Simulation summary

RhPtAl₂ (#123) by r2SCAN → energy above the hull (EAH) 72 meV/atom, E_coh 5.64 eV atom⁻¹, electronic density of states at the Fermi level N(E_F) 0.39 per eV per atom, bare electronic specific heat coefficient γ 3.68 mJ/(mol K²), density 10.57 g/cc, spin-orbit-corrected formation energy per atom -1.048 eV atom⁻¹